Calculated properties

Compound	Space group	Theory	Remark	Result
tetragonal Co₂HfSi₂	No. 139	PBEsol	-	unit cell volume (Z = 2) 130.7 Å³
hexagonal ordered BiGa₀.₅In₀.₅O₃	No. 187	PBEsol	-	cell volume (10 atoms) 143.5 Å³
B2 RuGa	Pm-3m	MS2	-	cell volume 26.76 Å³; number of atoms in the cell 2
Cs2PbH4	I4/mmm	vdW-DF2	-	volume of the unit cell (14 atoms) 365.2 Å³
triclinic RbCuAuCl₆	No. 1	r²SCAN+rVV10	-	volume of the conventional unit cell 245.5 Å³; number of atoms in the cell 9; volume per atom 27.28 Å³
2H-AuAlO₂	-	PBEsol+D3(BJ)	-	unit cell volume 88.11 Å³; number of formula units Z 2; volume per atom 11.01 Å³
cubic Mn₃RhN	No. 221	PBE	doubtful: a missing or small moment may come from starting with too little spin, or none	unit-cell volume (5 atoms) 52.73 Å³
cubic NbV₂	No. 227	r²SCAN+rVV10	-	unit cell volume 359.3 Å³; number of atoms in the cell 24
tetragonal GdPd₆Ag	No. 123	r2SCAN	-	unit-cell volume 132.0 Å³; number of formula units Z 1
monoclinic CaLaIrZn	No. 5	PBEsol	-	volume of the unit cell 189.7 Å³; number of formula units Z 2
cubic Sc₆Sn₂C	No. 225	r2SCAN	-	cell volume V (Z = 4) 744.5 Å³
monoclinic Co₂Ni₅Rh₅	No. 12	r2SCAN	-	cell volume V (Z = 2) 292.6 Å³
CrVO4-type TiPO4	Cmcm	HSE06	-	volume of the conventional unit cell 270.7 Å³; number of formula units Z 4
Ti6Fe15Si7	R-3	r2SCAN	-	cell volume V (hexagonal axes, Z = 3) 937.4 Å³; volume per atom 11.16 Å³
rhombohedral TaSTe	No. 160	r²SCAN+D3(BJ)	-	cell volume (hexagonal axes) 208.5 Å³; number of atoms in the cell 9; volume per atom 23.17 Å³
monoclinic Rb₆K₁₂Tm₅AgV₁₂O₄₈	No. 12	r2SCAN	-	cell volume V (168 atoms) 2732 Å³